| Compound | Symmetry | Case | Method | Result |
|---|---|---|---|---|
| Ba<sub>2</sub>ZrPbO<sub>6</sub> | Fm-3m | uniaxial strain ∥ [111]: +1% | vdW-DF-C09 | volume 15.4 Å^3/atom |
| AgTe<sub>2</sub>Se(112) | I4mm | outermost layer AgTe, subsurface TeSe | r2SCAN+rVV10 | work function φ 4.90 eV |
| LiBa<sub>4</sub>Pu<sub>3</sub>O<sub>12</sub> | C2/m | - | r2SCAN | theoretical density 7.62 g/cm3 |
| La<sub>4</sub>RuIn | F-43m | - | r2SCAN | 5d orbital population per La atom (occupied states) 2.2; lanthanum 5d band centre (filled states only, Fermi level at zero) -1.48 eV; 4f orbital population per La atom (occupied states) 0.2; lanthanum 4f band centre (filled states only, Fermi level at zero) -1.32 eV; 4d orbital population per Ru atom (occupied states) 7.4; ruthenium 4d band centre (filled states only, Fermi level at zero) -2.07 eV |